{"compound": "Nb₁₄InSn", "space_group": "Cmmm", "method": "r2SCAN", "interband ε2 (3 eV)": 17, "interband ε2 (5 eV)": 14}
{"compound": "RhAuSn₄", "space_group": "Pbam", "method": "r2SCAN", "interband ε2 (0.5 eV)": 68, "interband ε2 (0.75 eV)": 58, "interband ε2 (1 eV)": 53, "interband ε2 (1.25 eV)": 44, "interband ε2 (1.5 eV)": 37, "interband ε2 (2 eV)": 30}
{"compound": "TiNi9As2", "space_group": "P4/mmm", "method": "r2SCAN", "interband ε2 (3 eV)": 16, "interband ε2 (5 eV)": 8.2}
{"compound": "La₄GaSbN", "space_group": "Cmcm", "method": "r2SCAN+rVV10", "interband ε2 (3 eV)": 8.4, "interband ε2 (5 eV)": 7.9}
{"compound": "Ba₄Bi₃O₁₀", "space_group": "I4/mmm", "method": "r2SCAN", "interband ε2 (0.5 eV)": 6.0, "interband ε2 (0.75 eV)": 3.8, "interband ε2 (1 eV)": 15, "interband ε2 (1.25 eV)": 0.06, "interband ε2 (1.5 eV)": 0.02, "interband ε2 (2 eV)": 0.00}
{"compound": "Heusler Co₂TiAl", "method": "r2SCAN", "interband ε2 (3 eV)": 24, "interband ε2 (5 eV)": 7.5}
{"compound": "LaNiB₄", "space_group": "I4/mmm", "method": "r2SCAN", "interband ε2 (3 eV)": 13, "interband ε2 (5 eV)": 7.5}
{"compound": "ScGaAl", "space_group": "Pnma", "method": "r2SCAN", "interband ε2 (0.5 eV)": 42, "interband ε2 (0.75 eV)": 41, "interband ε2 (1 eV)": 34, "interband ε2 (1.25 eV)": 29, "interband ε2 (1.5 eV)": 24, "interband ε2 (2 eV)": 21}
{"compound": "Y2CuZn", "space_group": "Fm-3m", "method": "r2SCAN", "interband ε2 (0.5 eV)": 41, "interband ε2 (0.75 eV)": 32, "interband ε2 (1 eV)": 31, "interband ε2 (1.25 eV)": 15, "interband ε2 (1.5 eV)": 11, "interband ε2 (2 eV)": 12}
{"compound": "Sc8CAs3S3", "space_group": "R-3m", "method": "r2SCAN", "interband ε2 (0.5 eV)": 27, "interband ε2 (0.75 eV)": 11, "interband ε2 (1 eV)": 8.7, "interband ε2 (1.25 eV)": 7.0, "interband ε2 (1.5 eV)": 5.9, "interband ε2 (2 eV)": 5.4}
{"compound": "V₂MoRh₃", "space_group": "P4/mmm", "method": "r2SCAN", "interband ε2 (0.5 eV)": 51, "interband ε2 (0.75 eV)": 33, "interband ε2 (1 eV)": 30, "interband ε2 (1.25 eV)": 37, "interband ε2 (1.5 eV)": 40, "interband ε2 (2 eV)": 45}
{"compound": "HfMn₄In", "space_group": "F4̄3m", "method": "r2SCAN", "interband ε2 (3 eV)": 14, "interband ε2 (5 eV)": 8.4}
{"compound": "Hg₄InBr", "space_group": "P1̄", "method": "r2SCAN", "interband ε2 (3 eV)": 14, "interband ε2 (5 eV)": 4.2}
{"compound": "Sc₈C₂N₃", "space_group": "C2/m", "method": "r2SCAN", "interband ε2 (3 eV)": 6.6, "interband ε2 (5 eV)": 7.7}
{"compound": "YMg₂Cu₃", "space_group": "P6₃/mmc", "method": "r2SCAN", "interband ε2 (0.5 eV)": 106, "interband ε2 (0.75 eV)": 51, "interband ε2 (1 eV)": 35, "interband ε2 (1.25 eV)": 30, "interband ε2 (1.5 eV)": 22, "interband ε2 (2 eV)": 9.2}
{"compound": "La₂RuIn₃", "space_group": "P6₃/mmc", "method": "r2SCAN", "interband ε2 (3 eV)": 13, "interband ε2 (5 eV)": 8.1}